Reported measurements

Task: give the experimental result for DyMo6Se8 (rhombohedral, R-3, 45 atoms per cell, hexagonal axes).
Answer: unit cell volume 903.7 Å³, or 20.08 Å³ per atom

Q: What unit cell volume has been measured for NaNbO3 (phase I, cubic, Pm-3m, 5 atoms per cell, approximate, high-temperature phase)?
A: 60.7 Å³, or 12.14 Å³ per atom.